Computed values

We ran DFT (r2SCAN) on tetragonal Ba5Au2In (space group I4/mcm, No. 140) and found that its unit cell volume (Z = 4) is 1293 Å³.